Simulation summary

In experiments on Y2S3 (P21/m), the formation enthalpy is -1180 kJ/mol, or -2.446 eV/atom (298 K). DFT (PBEsol) gives yttrium sulfide (space group Ia-3) a formation enthalpy of -2.14 eV atom⁻¹.
r2SCAN meta-GGA gives BiCuO3 (space group Pnma) a Fröhlich coupling constant α for electrons of 1.54, a polaron binding energy for electrons of 56 meV, an electron-polaron mass m$_{pol}$ of 2.2 m0 and an effective longitudinal optical phonon frequency of 36 meV.
r2SCAN+rVV10 with HSE06 band edges gives In incorporated on the Cd sublattice in AlCdAgTe$_{3}$ (space group Cm) (in the growth that favours it most) an E$_{f}$(q = +1, E$_{F}$ = E$_{VBM}$) of -0.15 eV and an E$_{f}$(q = -1, E$_{F}$ = E$_{VBM}$) of 2.20 eV.
r2SCAN meta-GGA gives Ga$_{3}$LaBaO$_{7}$ (space group Cmm2) a formation enthalpy of -2.67 eV atom⁻¹.
r2SCAN+rVV10 gives neptunocene (C$_{16}$H$_{16}$Np) a magnetic moment per atom of 0.09 μB per atom.
r2SCAN+U gives lanthanum cobaltite (space group Pnma) an electric field gradient (EFG) V$_{zz}$ at lanthanum nuclei of -8.47 ×10²¹ V/m², a quadrupole asymmetry parameter for lanthanum of 0.40, an unsigned quadrupole coupling constant (QCC) of La of 42.2 MHz, a highest zero-field quadrupole resonance frequency of the La nuclei of 8.89 MHz, an electric field gradient (EFG) V$_{zz}$ at cobalt nuclei of 11.2 ×10²¹ V/m² and a quadrupole asymmetry parameter for cobalt of 0.49.
r2SCAN+U and HSE06 predicts that TiCr$_{4}$CuSe$_{8}$ (space group F-43m) has an elastic stiffness C11 of 107 GPa, an elastic stiffness C12 of 60.4 GPa and an elastic stiffness C44 of 33.0 GPa.
PBEsol+SOC gives Zn$_{3}$Pt$_{2}$Pd (space group P4/mmm) an EPC constant λ of 0.16, a relative contribution of the three lowest phonon branches to λ of 40 %, a T$_{c}$ of 0.00 K, an anisotropic superconducting transition temperature of 0.00 K, a Sommerfeld constant γ including the electron-phonon factor (1 + λ) of 3.5 mJ/(K² mol of formula units) and a D(E$_{F}$) including both spins of 0.22 per eV per atom.
r2SCAN+U predicts that NpSr$_{2}$Rb$_{3}$O$_{6}$ (space group C2/m) has a ΔE$_{hull}$ of 0.0 meV atom⁻¹ and a density of 5.67 g/cm3.
HSE06 hybrid DFT predicts that plutonyl sulfate (space group P2$_{1}$/c) has a calculated E$_{g}$ of 3.18 eV.
r2SCAN meta-GGA predicts that PdCo$_{6}$Y$_{12}$ (space group Im-3) has a μ$_{0M}$ of 0.008 T and a P(E$_{F}$) of -30 %.
HSE06 hybrid DFT predicts that TiMnLi$_{4}$O$_{6}$ (space group C2) has a largest sphere-integrated Mn moment magnitude of 2.63 μB.
r2SCAN+D3(BJ) gives InBa$_{2}$O$_{3}$Br (space group P4/nmm) a lowest optical-branch frequency at the BZ center (negative for an imaginary mode) of 39.43 cm-1, a direction-averaged optical dielectric constant of 4.003 and a static refractive index n(0) averaged over directions of 2.001.
r2SCAN+rVV10 gives I4/mmm Ba4Sb2O(001) on Fd-3m Si(100), fit 4 a shortest interfacial contact distance of 2.71 Å and an interfacial dipole energy of -1.64 eV.
r2SCAN+U+rVV10 predicts that C$_{2}$H$_{10}$CrN$_{2}$O$_{4}$ (space group P2$_{1}$2$_{1}$2$_{1}$) has a magnetic moment per atom of 0.00 μB per atom.
r2SCAN meta-GGA gives AgNi$_{3}$O (space group Pm-3m) an elastic stiffness C11 of 245 GPa, an elastic stiffness C12 of 112 GPa and an elastic stiffness C44 of 54.7 GPa.
DFT (PBEsol) gives CuRb$_{5}$O$_{2}$Te (space group P4/mmm) a calculated E$_{g}$ of 0.82 eV.
HSE06 hybrid DFT predicts that N on the O site in sinoite (disilicon dinitride oxide) (remark: shallow levels aren't counted) has a highest stable charge state of 1 e and a minimum stable defect charge q of -1 e.
r2SCAN meta-GGA gives monoclinic MnSi2Y2 (space group C2/m) an elastic stiffness C11 of 150 GPa, an elastic stiffness C12 of 55.3 GPa, an elastic stiffness C13 of 37.5 GPa, an elastic stiffness C22 of 182 GPa, an elastic stiffness C23 of 42.7 GPa and an elastic stiffness C33 of 190 GPa.
r2SCAN meta-GGA gives Ti6GaSb2 (space group P-62m) a calculated band gap with SOC of 0.00 eV.
r2SCAN+rVV10 predicts that CdCeBa$_{2}$S$_{5}$ (space group Cmc2$_{1}$) has a 5p-projected electron count per Ba site in the occupied bands of 6.0, a Ba 5p-band center vs. VBM (occupied states) of -11.64 eV, a 5d-projected electron count per Ce site in the occupied bands of 2.2, a 4f-projected electron count per Ce site in the occupied bands of 1.0, a Ce 4f-band center vs. VBM (occupied states) of -0.85 eV and a 4d-projected electron count per Cd site in the occupied bands of 10.
vdW-DF-cx predicts that CaCdSe2 (space group P4/mmm) has a lowest optical-branch frequency at the BZ center (negative for an imaginary mode) of 27.69 cm-1.
r2SCAN meta-GGA predicts that Fe3Ir13 (space group Amm2) has a G of 183 GPa and a Young's modulus (Y) of 461 GPa.
r2SCAN meta-GGA predicts that half-Heusler RhHfAs (space group F-43m) has a Fröhlich coupling constant α for electrons of 0.160, a polaron binding energy for electrons of 4.7 meV, an electron-polaron mass m$_{pol}$ of 0.24 m0, a Fröhlich electron-phonon coupling parameter for holes of 0.218, a binding energy of the hole polaron of 6.4 meV and an effective mass of the hole polaron of 0.42 m0.